Simulation summary

KSmP2S6 (P21) / DFT-r2SCAN (remark: 4f levels left out) / slope of Eg versus pressure: -77.3 meV/GPa / calculated band gap volume deformation potential: 1.53 eV / calculated direct band gap deformation potential ∂Eg,dir/∂ln V: 0.68 eV / bulk modulus B: 19.8 GPa
NaPb2BiSe2S2 (R-3m) / r²SCAN+rVV10 / volume per atom: 27 A^3/atom
La2GaN3 (C2/c), O(N), site 8f at 0.17 0.32 0.37, in equilibrium with the phases into which the crystal would decompose / r²SCAN with HSE06 band edges / defect formation energy at the valence band maximum (q = -1): 3.77 eV
ordered Sr0.5Ca0.5O2 (C2) / DFT-r2SCAN / mass per unit volume: 3.83 g/cc / decomposition energy ΔEd (compound minus competing phases): 13 meV atom⁻¹ / atomization energy per atom: 4.64 eV/atom
anorthite (CaAl2Si2O8) (P-1), Va(O), site 2i at 0.01 0.07 0.33 / DD-RSH-CAM (remark: further charges may be stable) / (2+/0) defect level above the top of the valence band: 4.83 eV / (2+/0) defect level below the bottom of the conduction band: 4.64 eV
PbCl2 (P21/m) / DFT-HSE06 / wavenumber of the lowest-lying optical phonon at the Brillouin zone centre (negative if imaginary): 35.55 cm-1
La6Ag2Zn (P-3m1) / DFT-r2SCAN / Zn 3d orbital occupancy per atom: 10 / centre of gravity of the occupied Zn 3d states with respect to the Fermi energy: -7.15 eV
MgScAgNi (F-43m), on the lattice of MgScPdNi / SOGGA / wavenumber of the lowest-lying optical phonon at the Brillouin zone centre (negative if imaginary): 117.6 cm-1